Computed values

| Formula | Space group | Theory | Largest site-resolved magnetic moment [Bohr magnetons] | Saturation magnetic polarisation J_s [T] | Magnitude of the spin polarization at the Fermi level [%] | Energy advantage of parallel spin alignment over the best alternative arrangement [meV per magnetic atom] | measured |
|---|---|---|---|---|---|---|---|
| Mn11Pd21 | P4/mmm | DFT-r2SCAN | 4.26 | 0.52 | 16 | -91 | ordered moment 4 μB (for Mn, neutron diffraction) |